Simulation summary

We ran DFT-r2SCAN on NbPt8Zn2 in C2/m and found that its mean Bader charge (Nb) is 1.74 e, its mean Bader charge (Pt) is -0.39 e and its mean Bader charge (Zn) is 0.71 e.
We ran r2SCAN with HSE06 band edges on tin incorporated on the bismuth sublattice in tetragonal zircon BiVO4 (growth conditions most conducive to defect formation) and found that its formation energy with Fermi level at valence band top (charge 0) is 1.85 eV and its formation energy with Fermi level at valence band top (charge -1) is 3.88 eV.
We ran DFT-r2SCAN on LaWN3 in P4mm and found that its permittivity at 633 nm (ε1) is 10 and its permittivity at 633 nm (ε2) is 2.9.
We ran DFT-r2SCAN on CaPd4ZnGa2 in R-3m and found that its formation energy is -0.65 eV/atom.
We ran r2SCAN+rVV10 on Ca6Se5 in C2/m and found that its volume is 27.6 Å³/atom.
When Gd3Ni in Pnma is calculated with DFT-r2SCAN, the electrons per atom (filled shells, Gd 5d) is 2.2, the band centre from the Fermi level (filled shells, Gd 5d) is -1.46 eV, the electrons per atom (filled shells, Gd 4f) is 7.0, the band centre from the Fermi level (filled shells, Gd 4f) is -5.49 eV, the electrons per atom (filled shells, Ni 3d) is 8.8 and the band centre from the Fermi level (filled shells, Ni 3d) is -2.10 eV.
When Mg4SnSi in R-3m is calculated with DFT-r2SCAN, the highest polar longitudinal frequency is 321 cm-1.
When K3MoO(SH)S3 in Pmn21 is calculated with r2SCAN+rVV10, the energy above hull is 0.0 meV/atom, the cohesive energy is 3.91 eV/atom and the density is 2.47 g/cm³.